strontium dioxide in I4/mmm
functional: r2SCAN
conventional cell volume (6 atoms): 84.11 Å³